Computed values

Formula & Symmetry & System & Method & Result \\
\hline
double perovskite ReCoCa$_2$O$_6$ & - & - & r2SCAN+U & energy separation between the spin-up and spin-down valence band maxima 1.66 eV; opposite-spin CBM relative to the overall CBM 0.46 eV \\
CsRb$_3$Pd$_2$H$_4$ & Amm2, No. 38 & - & DFT-HSE06 & volume 25.2 Å³/atom \\
DyPdZn & P$\bar{6}$2m, No. 189 & - & DFT-r2SCAN & volume 19.3 Å³/atom \\
NaAg$_4$F$_5$ & I4/m, No. 87 & interstitial H atom (H$_{i}$) & r2SCAN+rVV10, against HSE06's band edges & E$_f$(H_i⁺, E$_F$ = E$_{VBM}$) -1.45 eV \\